Simulation summary

Co3 Mn1 Sb12 [R$\bar{3}$] by DFT-r2SCAN => magnetic moment on the manganese atom 3.04 Bohr magnetons, magnetic moment on the cobalt atom -0.30 Bohr magnetons